Computed values

When LaRuSiO5 (C2/c) is calculated with r2SCAN+rVV10, the unit cell volume is 387.8 Å³ and the number of formula units Z is 4. We ran DFT (r2SCAN) on Ti3Ni5 (P4/mmm, no. 123) and found that its unit cell volume is 99.76 Å³ and its number of atoms in the cell is 8. When Ba3La3YO9 (R3, no. 146) is calculated with DFT (PBEsol), the unit cell volume (hexagonal axes, Z = 3) is 896.2 Å³ and the volume per atom is 18.67 Å³. We ran hybrid DFT (HSE06) on Bi2Rh (C2/m) and found that its unit cell volume is 146.8 Å³, its number of formula units Z is 2 and its volume per atom is 24.47 Å³. We ran hybrid DFT (HSE06) on Ta2O5 (C2/c, no. 15) and found that its unit cell volume (Z = 4) is 385.3 Å³. We ran PET-OMat-S (machine-learned potential) on Co2RhIr (Pmm2, no. 25) and found that its unit cell volume (Z = 1) is 50.32 Å³ and its volume per atom is 12.58 Å³. When Bi5Sb7 (Cm, no. 8) is calculated with r2SCAN+rVV10, the unit cell volume is 787.4 Å³ and the number of atoms in the cell is 24. We ran DFT (LDA) on Ga4NP2As (P-4m2, no. 115) and found that its unit cell volume is 142.6 Å³ and its number of atoms in the cell is 8. When Hg6Si2O7 (C2/m, no. 12) is calculated with PBE+D3(BJ), the unit cell volume is 517.3 Å³, the number of formula units Z is 2 and the volume per atom is 17.24 Å³. When Cs7Np3O6Cl12 (I-43d, no. 220) is calculated with r2SCAN+U, the unit cell volume is 3463 Å³ and the number of formula units Z is 4. We ran DFT (r2SCAN) on Ca3Pd (Pnma) and found that its unit cell volume (16 atoms) is 503.8 Å³. We ran MACE-MPA-0 (machine-learned potential) on Nb6PdGa (R-3, no. 148) and found that its unit cell volume (hexagonal axes) is 420.2 Å³ and its number of formula units Z is 3.